{"formula": "monoclinic thallium gold zirconium telluride TlAuZrTe₃", "sg": "P2₁/m", "xc": "r²SCAN+rVV10", "average partial charge on thallium by Bader partitioning [e]": 0.50, "average partial charge on gold by Bader partitioning [e]": -0.37, "average partial charge on zirconium by Bader partitioning [e]": 1.78, "average partial charge on tellurium by Bader partitioning [e]": -0.64}
{"formula": "orthorhombic lead chloride PbCl₃", "sg": "Pmmn", "xc": "r²SCAN+rVV10", "average partial charge on lead by Bader partitioning [e]": 1.37, "average partial charge on chlorine by Bader partitioning [e]": -0.46}
{"formula": "cubic antiperovskite Mn₃CuN", "xc": "r2SCAN", "average partial charge on manganese by Bader partitioning [e]": 0.79, "average partial charge on copper by Bader partitioning [e]": -0.69, "average partial charge on nitrogen by Bader partitioning [e]": -1.68}
{"formula": "monoclinic intermetallic Ru₂Rh₃", "sg": "C2/m", "xc": "r2SCAN", "average partial charge on ruthenium by Bader partitioning [e]": 0.16, "average partial charge on rhodium by Bader partitioning [e]": -0.11}
{"formula": "hexagonal zirconium iridium phosphide Zr₂Ir₄P₃", "sg": "P-62m", "xc": "r2SCAN", "average partial charge on zirconium by Bader partitioning [e]": 1.79, "average partial charge on iridium by Bader partitioning [e]": -0.70, "average partial charge on phosphorus by Bader partitioning [e]": -0.25}
{"formula": "orthorhombic NbV₃Se₂S₆", "sg": "Pmm2", "xc": "r²SCAN+rVV10", "average partial charge on niobium by Bader partitioning [e]": 1.80, "average partial charge on vanadium by Bader partitioning [e]": 1.45, "average partial charge on selenium by Bader partitioning [e]": -0.62, "average partial charge on sulfur by Bader partitioning [e]": -0.82}
{"formula": "orthorhombic barium indium oxide BaIn₂O₄", "sg": "Pnma", "xc": "r2SCAN", "average partial charge on barium by Bader partitioning [e]": 1.54, "average partial charge on indium by Bader partitioning [e]": 1.90, "average partial charge on oxygen by Bader partitioning [e]": -1.33}
{"formula": "monoclinic C₄H₁₂Mo₅N₂O₁₆", "sg": "C2/c", "xc": "r²SCAN+U+rVV10", "average partial charge on nitrogen by Bader partitioning [e]": -1.14, "average partial charge on hydrogen by Bader partitioning [e]": 0.24, "average partial charge on molybdenum by Bader partitioning [e]": 2.84, "average partial charge on carbon by Bader partitioning [e]": 0.30, "average partial charge on oxygen by Bader partitioning [e]": -1.00}
{"formula": "triclinic PtC₁₀N₂H₁₀Cl₂", "sg": "P-1", "xc": "r²SCAN+rVV10", "average partial charge on nitrogen by Bader partitioning [e]": -1.27, "average partial charge on hydrogen by Bader partitioning [e]": 0.10, "average partial charge on platinum by Bader partitioning [e]": 0.71, "average partial charge on carbon by Bader partitioning [e]": 0.19, "average partial charge on chlorine by Bader partitioning [e]": -0.54}
{"formula": "trigonal barium lanthanum selenide Ba₂LaSe₃", "sg": "P-3m1", "xc": "r²SCAN+rVV10", "average partial charge on barium by Bader partitioning [e]": 1.36, "average partial charge on lanthanum by Bader partitioning [e]": 1.68, "average partial charge on selenium by Bader partitioning [e]": -1.46}
{"formula": "monoclinic intermetallic CaAuIn₃", "sg": "P2₁/m", "xc": "r2SCAN", "average partial charge on calcium by Bader partitioning [e]": 1.43, "average partial charge on gold by Bader partitioning [e]": -1.26, "average partial charge on indium by Bader partitioning [e]": -0.05}
{"formula": "C6H12ClCuNO5", "sg": "Cc", "xc": "r²SCAN+rVV10", "average partial charge on nitrogen by Bader partitioning [e]": -1.10, "average partial charge on hydrogen by Bader partitioning [e]": 0.24, "average partial charge on copper by Bader partitioning [e]": 1.13, "average partial charge on carbon by Bader partitioning [e]": 0.63, "average partial charge on oxygen by Bader partitioning [e]": -1.21, "average partial charge on chlorine by Bader partitioning [e]": -0.64}
{"formula": "orthorhombic intermetallic ScNbPd₂Sn₂", "sg": "Pmn2₁", "xc": "r2SCAN", "average partial charge on scandium by Bader partitioning [e]": 1.61, "average partial charge on niobium by Bader partitioning [e]": 1.29, "average partial charge on palladium by Bader partitioning [e]": -1.37, "average partial charge on tin by Bader partitioning [e]": -0.08}
{"formula": "tetragonal Ni₁₂SiAs₃", "sg": "P4/mmm", "xc": "r2SCAN", "average partial charge on nickel by Bader partitioning [e]": 0.01, "average partial charge on silicon by Bader partitioning [e]": 0.44, "average partial charge on arsenic by Bader partitioning [e]": -0.17}
{"formula": "TmCr2Si2", "sg": "I4/mmm", "xc": "r2SCAN", "average partial charge on thulium by Bader partitioning [e]": 1.60, "average partial charge on chromium by Bader partitioning [e]": 0.43, "average partial charge on silicon by Bader partitioning [e]": -1.24}
{"formula": "Hf4BCS2", "sg": "P2/m", "xc": "r2SCAN", "average partial charge on hafnium by Bader partitioning [e]": 1.83, "average partial charge on boron by Bader partitioning [e]": -2.23, "average partial charge on carbon by Bader partitioning [e]": -2.26, "average partial charge on sulfur by Bader partitioning [e]": -1.42}